Simulation summary

Formula & Symmetry & Method & Drude plasma energy ħΩ_p [eV] & Fermi velocity v$_F$ (rms) [×10⁵ m/s] & ρ·λ [×10⁻¹⁶ Ω m²] & Smallest intraband plasma frequency [eV] & Largest intraband plasma frequency [eV] & ρλ along the most favorable axis [×10⁻¹⁶ Ω m²] \\
\hline
CaPtGa & #194 & DFT-r2SCAN & 6.35 & 7.47 & 9.91 & 5.27 & 6.83 & 8.57 \\
Ba$_2$NiRh & #160 & r²SCAN+rVV10 & 2.22 & 4.42 & 46.2 & 1.53 & 2.50 & 35.9 \\
Nb$_2$CoSi$_2$ & #12 & DFT-r2SCAN & 1.86 & 2.58 & 38.8 & 1.63 & 2.17 & 28.8 \\
Mg$_2$CuZn & #63 & DFT-r2SCAN & 6.08 & 10.1 & 14.4 & 5.08 & 6.84 & 12.1 \\
RaHg$_5$ & #191 & DFT-r2SCAN & 4.39 & 7.65 & 21.3 & 3.45 & 4.79 & 18.9 \\
ScMo2Al & P4mm & DFT-r2SCAN & 3.23 & 4.41 & 21.3 & 1.96 & 3.70 & 16.3 \\
Rb2Cu2AuBr6 & C2/m & r²SCAN+rVV10 & 1.54 & 3.52 & 77.3 & 0.11 & 2.34 & 34.2 \\
LaPd3Al5 & Cmcm & DFT-r2SCAN & 4.04 & 5.38 & 17.6 & 2.69 & 5.18 & 11.6 \\
Ca$_2$Os$_2$I & #194 & r²SCAN+rVV10 & 2.21 & 4.65 & 50.6 & 0.12 & 2.70 & 33.8 \\
MgIn6Sn & P4/mmm & DFT-r2SCAN & 8.42 & 12.4 & 9.06 & 8.38 & 8.44 & 8.97 \\
YPd2Sn2 & P4/nmm & DFT-r2SCAN & 5.14 & 6.64 & 13.1 & 4.80 & 5.31 & 12.0 \\
Ti$_6$RhSe$_2$ & #189 & DFT-r2SCAN & 3.09 & 3.17 & 17.5 & 1.97 & 4.58 & 8.15 \\
Y$_2$ScPdGa$_3$Ge$_2$ & #38 & DFT-r2SCAN & 3.19 & 4.23 & 22.0 & 3.04 & 3.41 & 21.2 \\
Au$_2$Sb & #12 & DFT-r2SCAN & 5.59 & 8.51 & 14.1 & 4.71 & 6.04 & 12.4 \\
Ta$_6$VMn$_5$ & #65 & DFT-r2SCAN & 3.76 & 4.41 & 17.2 & 3.41 & 3.98 & 15.2 \\
La3PdZn2 & P4/mmm & DFT-r2SCAN & 3.80 & 4.36 & 16.2 & 2.77 & 4.22 & 13.6 \\